Simulation summary

compound  symmetry  functional  remark  result
intermetallic Ca₂ScRh₃  #166  PBE  -  total magnetic moment 0.00 μB per formula unit
Cd2 Ga1 Ge2 In3 N8  #1  r2SCAN  -  total spin moment 0.00 μB/formula unit
HfZr3Co4Ni4In4  P-43m  PBEsol  another spin order may be lower  net magnetic moment 3.06 μB per formula unit
Ge2 Te3  #1  r2SCAN+rVV10  -  total spin moment per formula unit 0.00 μB
NiIrPt6  I4/mmm  r2SCAN  -  total spin moment per formula unit 2.27 μB
B3 N6 Na1 Sr4  #229  r2SCAN+rVV10  -  magnetic moment per formula unit 0.00 μB
Br2 F2 K2 Pd1  #8  r2SCAN  -  magnetic moment per formula unit 0.00 μB
PSF3  P21/c  r2SCAN+D4  -  total magnetic moment 0.00 μB per formula unit
HfOsGe  Pnma  r2SCAN  -  total magnetic moment per formula unit 0.00 μB
Sc₄AlN₃ (scandium aluminum nitride)  #194  r2SCAN  -  net magnetisation per formula unit 0.00 μB
C1 In1 Nb2 Te2  #164  r2SCAN  -  total spin moment 0.00 μB/formula unit
V3As2O9  P4bm  r2SCAN+U  the magnetic order is undecided  net magnetisation per formula unit 0.00 μB
Sb1 Se3 Si1  #148  r2SCAN+rVV10  -  net moment per formula unit 0.00 μB
MgBeSi  P63/mmc  PBEsol  -  magnetic moment 0.00 μB per formula unit
ZrFe₂Si₂ (zirconium iron silicide)  #57  r2SCAN  -  net magnetic moment 0.00 μB/formula unit
CsRb3Co2O4  P-1  PBE+U  -  magnetic moment 0.00 μB/formula unit
intermetallic CsPt₅GaPb₂  #123  r2SCAN+rVV10  -  total magnetic moment 0.00 μB/formula unit
Na3InO3  P21/c  r2SCAN  -  magnetic moment 0.00 μB/formula unit
F5 Sb1  #87  r2SCAN  -  magnetic moment 0.00 μB per formula unit
LiBO2  I-42d  r2SCAN+rVV10  -  net moment per formula unit 0.00 μB
Cd1 Cu1 Ge1 O4  #74  HSE06  the magnetic order is undecided  total spin moment 1.00 μB/formula unit
intermetallic ScNiCu₂  #139  r2SCAN  -  magnetic moment per formula unit 0.00 μB
Pd2VF7  P42/mnm  r2SCAN+U  -  net moment per formula unit 0.00 μB
LiIrIn2  Fm-3m  r2SCAN  -  total magnetic moment 0.00 μB/formula unit
Li3FeF6  C2  r2SCAN+U  the magnetic order is undecided  magnetic moment 0.00 μB/formula unit
VMoO₅ (vanadium molybdenum oxide)  #85  r2SCAN  other calculations of this phase find no net moment  total magnetic moment 1.00 μB per formula unit
SrMoF₆ (strontium molybdenum fluoride)  #12  PBEsol  other calculations of this phase find no net moment  total spin moment 2.0 μB/formula unit
Li₂AcPuO₆ (lithium actinium plutonium oxide)  #148  r2SCAN  -  net magnetisation per formula unit 0.00 μB
B20 MnSi  P213  PBE  -  total magnetic moment per formula unit 0.96 μB
Lu6CdSnO12  C2/c  HSE06  -  net moment 0.00 μB/formula unit
NiVO₃ (nickel vanadium oxide)  #2  r2SCAN+U  -  magnetic moment 0.00 μB per formula unit
intermetallic FePt₂Pd  #123  r2SCAN+SOC  not the ground state  net magnetisation per formula unit 4.05 μB